formula  space group  system  functional  remark  result
Cu2CoO4  Fd-3m  -  r2SCAN+U  -  bulk-to-shear modulus ratio 2.81; longitudinal wave speed cL 6.80 km/s; speed of sound (transverse waves) 3.34 km/s; mean sound velocity vm 3.75 km/s; ΘD 518 K; κL,min 1.6 W/mK
orthorhombic PbO2 (lead(IV) oxide)  #62  mobile holes (h⁺)  r2SCAN+SOC  The undoped crystal's own electrons and holes change the coefficient by 10 μV/K or more up to 10²¹ per cm³ at 300 K, up to 10²¹ at 600 K and up to 10²¹ at 900 K, and the second set's often at heavier doping and lower temperature too. Those values, of which some even have their sign reversed, hang on the overlap, and on giving electrons and holes the same relaxation time. r2SCAN can close a real gap  thermoelectric power at 300 K and a carrier density of 1e+18 cm⁻³ -35 μV K⁻¹; thermoelectric power at 300 K and a carrier density of 1e+19 cm⁻³ -28 μV K⁻¹; thermoelectric power at 300 K and a carrier density of 1e+20 cm⁻³ 43 μV K⁻¹; thermoelectric power at 300 K and a carrier density of 1e+21 cm⁻³ 133 μV K⁻¹
monoclinic AlSBr  #12  -  PET-OMat-S+D3(BJ) (machine-learned potential)  -  lowest optical phonon frequency at Γ (imaginary shown as negative) 43.33 1/cm
orthorhombic C8H7F3O  #19  -  r2SCAN+rVV10  -  2p orbital population per C atom (occupied states) 2.7; mean energy of the filled carbon 2p states measured from the valence band edge -4.56 eV; 1s orbital population per H atom (occupied states) 0.6; mean energy of the filled hydrogen 1s states measured from the valence band edge -5.40 eV; 2p orbital population per O atom (occupied states) 4.7; mean energy of the filled oxygen 2p states measured from the valence band edge -4.35 eV
orthorhombic FeCoNi3  #63  -  r2SCAN+SOC  -  magnetic polarization J (spin only) 1.49 T
monoclinic Na3In3CrBr8  #12  -  HSE  -  calculated minimum direct band gap 2.79 eV
tetragonal Mg2HgZnSe4  #121  mobile holes (h⁺)  HSE06+SOC  -  peak relaxation-time-normalized power factor at 300 K 8.1 ×10¹⁰ W/(m K² s); peak relaxation-time-normalized power factor at 600 K 27 ×10¹⁰ W/(m K² s); peak relaxation-time-normalized power factor at 900 K 48 ×10¹⁰ W/(m K² s)
tetragonal Sc5IrPt4  #123  -  r²SCAN  -  electronic DOS in a window of about ±0.4 eV centered on the Fermi energy 0.565 states/eV per atom
Ba12Pd6Bi  Im-3  -  r²SCAN  metallic, and in good metals electrons carry most of the heat  bulk-to-shear modulus ratio 1.73; longitudinal wave speed cL 2.42 km/s; speed of sound (transverse waves) 1.38 km/s; mean sound velocity vm 1.53 km/s; ΘD 134 K; κL,min 0.25 W/mK
Na2CoO2  R-3m  -  r²SCAN  -  lowest optical phonon frequency at Γ (imaginary shown as negative) 143.2 1/cm
α-zinc dichloride  -  -  HSE  -  calculated band gap 5.6 eV
ThP(100) covered by Ir(100)  -  -  r2SCAN+rVV10  -  work of separation 3.90 J m⁻²; shortest nearest-neighbor distance across the interface 2.52 Å; contact potential across the interface 2.94 eV
BaNiCuSi  P-6m2  -  r²SCAN  -  5p orbital population per Ba atom (occupied states) 6.0; DOS-weighted average of E − EF over occupied Ba 5p states -14.03 eV; 3d orbital population per Ni atom (occupied states) 9.0; DOS-weighted average of E − EF over occupied Ni 3d states -1.79 eV; 3d orbital population per Cu atom (occupied states) 9.7; DOS-weighted average of E − EF over occupied Cu 3d states -3.52 eV
In8P6AsSb  Pm  neutral In interstitial, 32-atom cell  HSE  -  calculated ε(lowest unoccupied) − ε(highest occupied) 0.000 eV
orthorhombic BaMnO2Br  #63  -  r2SCAN+U  -  spacing between the uppermost valence band and the next one of like spin 0.08 eV
HfRhIn5  P4/mmm  -  r²SCAN  -  Fermi-level density of states g(EF) in the presence of SOC 0.36 per eV per atom
orthorhombic Y3Sc3In2  #47  -  r²SCAN  -  Y 4d partial density of states at the Fermi level per eV per Y atom 0.73; Sc 3d partial density of states at the Fermi level per eV per Sc atom 0.97; In 5s partial density of states at the Fermi level per eV per In atom 0.005; In 5p partial density of states at the Fermi level per eV per In atom 0.19
rhombohedral LaZnGeBr  #166  -  r2SCAN+rVV10 shifted to the HSE06 gap  -  calculated absorption onset relative to the band gap 0.50 eV; absorption threshold for vertical transitions at α = 10 μm⁻¹ 1.85 eV; direct contribution to the absorption coefficient at 589 nm 39 per μm; η_max of an ideal 0.5 μm thick solar cell (direct transitions only) 17.1 %
Ba4Ga2Te2S5  P4/mbm  -  r2SCAN+rVV10  -  me* (DOS) 0.91 m_0; effective DOS Nc (T = 300 K) 2.2e+19 per cm³; gap to the next-higher conduction band 0.01 eV; effective mass (holes) 0.80 m_0; hole density-of-states effective mass 2.5 m_0; VB effective density of states at 300 K 1e+20 per cm³
orthorhombic ZrSnS3  #62  H_i defect, in the growth that favours it most  r2SCAN+rVV10 with HSE06 band edges  -  energy of defect formation with the Fermi level at the gap centre 1.05 eV
Ti2RhCu  I4/mmm  -  r²SCAN  -  CIELAB lightness L* 73; redness (a*) 4; b* 4; chroma in the CIE L*a*b* colour space 6
orthorhombic Ag2SiTe3  #36  -  r²SCAN  -  enthalpy of formation -0.1 eV atom⁻¹
Sm3TlC  Pm-3m  -  r²SCAN  -  mean net atomic charge of Sm from Bader analysis 1.42 e; mean net atomic charge of Tl from Bader analysis -2.15 e; mean net atomic charge of C from Bader analysis -2.12 e
orthorhombic FePt3B2  #42  on the lattice of FeNi3B2  r2SCAN-L  -  electronic DOS in a window of about ±0.2 eV centered on the Fermi energy 0.526 states/eV per atom; spin polarization ratio near the Fermi energy -14.52 %; maximum atom-resolved spin moment 1.347 Bohr magnetons
Y8InAl2  Immm  -  r²SCAN  -  unscreened plasma frequency 1.32 eV; square root of the mean-square Fermi velocity 1.57 ×10⁵ m/s; ρλ 50.3 ×10⁻¹⁶ Ω m²; lowest Drude plasma frequency 0.78 eV; largest principal value of ωp 1.68 eV; product of bulk resistivity and mean free path (ρ0λ) along the optimal axis 36.4 ×10⁻¹⁶ Ω m²
Cs3La2YO6  C2/m  -  r²SCAN  -  enthalpy of formation -2.8 eV atom⁻¹
(100)-oriented anti-Th3P4-type La4Bi3 surface  -  terminated by half a layer of La, with Bi beneath and, on the other side, terminated by half a layer of La, with 2 Bi beneath  r2SCAN+rVV10  -  γ_avg 0.90 J m⁻²; average of the principal surface stresses (mean of both faces, tension positive) 0.1 N/m
Ti2ON  P4/mmm  -  r²SCAN  -  unscreened Drude ħω_p 6.61 eV; first (lowest) plasmon energy 3.75 eV; photon-energy span of the clear window above the plasmon 0.00 eV; −ε′/ε″ (633 nm) 3.6; absorptance averaged over the solar spectrum in the opaque limit 15 %; luminous transmittance of a 10 nm thick film 51 %
Sc4BiSbN  Cmcm  -  r²SCAN  metallic, and in good metals electrons carry most of the heat  bulk-to-shear modulus ratio 1.97; longitudinal wave speed cL 4.88 km/s; speed of sound (transverse waves) 2.68 km/s; mean sound velocity vm 2.99 km/s; ΘD 325 K; κL,min 0.76 W/mK
hexagonal TaNb2C  #194  -  GGA-PBEsol  without LO-TO splitting  highest phonon wavenumber at q = 0 (without LO–TO splitting) 650 1/cm
monoclinic TmFe2O4  #12  -  r2SCAN+U  -  Tm 5d partial density of states at the Fermi level per eV per Tm atom 0.002; Fe 3d partial density of states at the Fermi level per eV per Fe atom 0.42; O 2p partial density of states at the Fermi level per eV per O atom 0.038
hexagonal Hf2InN  #194  -  LDA (VWN)  -  electronic DOS in a window of about ±0.2 eV centered on the Fermi energy 0.360 states/eV per atom